Computed values

| crystal | space group | system | method | E_ad of N using RPBE [eV] | E_ad of O using RPBE [eV] | difference in energy of adsorption (N minus O) at the GGA-RPBE level [eV] |
|---|---|---|---|---|---|---|
| tetragonal Al₈Fe₄Tb | I4/mmm, no. 139 | (1 1 1) facet, slab: large | RPBE | -0.69 | -1.45 | 0.75 |